Calculated properties

Compound; Space group; Functional; Result
NaCl; -; DFT-LDA; "cell volume V 163.5 Å³; number of formula units Z 4"
La2Al3C; Imm2; r2SCAN meta-GGA; "cell volume V (12 atoms) 257.9 Å³; volume per atom 21.49 Å³"
HfTaC2; P4/mmm; WC; "cell volume V (4 atoms) 46.37 Å³; volume per atom 11.59 Å³"
Sc2AlInO6; R3; MACE-MPA-0 (machine-learned potential); cell volume V (hexagonal axes, 30 atoms) 341.8 Å³
VCrNi8; P4/m; MACE-MPA-0 (machine-learned potential); "cell volume V (10 atoms) 111.4 Å³; volume per atom 11.14 Å³"
Sc3Pt2; P-3m1; rSCAN; "cell volume V 101.7 Å³; number of atoms in the cell 5"
ordered ScGa0.5Al0.5; Fm-3m; DFT (PBEsol); "cell volume V 294.9 Å³; number of atoms in the cell 16"
Ca3YSe4; Cmmm; r2SCAN+rVV10; cell volume V (16 atoms) 399.5 Å³